Simulation summary

r²SCANh gives Ba3O12Ta4 (Im-3m) an E_f of -3.2 eV/atom.
r²SCAN+rVV10 shifted to the HSE06 gap predicts that C6H15AgF6N3P (P-1) has a static index of refraction (electronic only) of 1.57, a high-frequency dielectric constant ε_∞ of 2.48, an optical constant n at 589 nm of 1.59, a double refraction at long wavelengths of 0.028, a refractive-index anisotropy at 589 nm of 0.031 and a reciprocal dispersive power of 66.
r2SCAN predicts that PtSc6Se5 (C2/m) has a minimum Pt–Sc interatomic distance of 2.60 angstrom and a minimum Sc–Se interatomic distance of 2.75 angstrom.
r2SCAN gives the (111) surface of Fe4NbTi (F-43m) (outermost layer Ti, subsurface Fe) an electron work function of 4.3 eV.